Simulation summary

anisotropic Eliashberg theory in PBEsol, with spin-orbit coupling gives CsCl-type LiTl a superconducting temperature by anisotropic Eliashberg theory, with spin-orbit coupling of 1.7 K.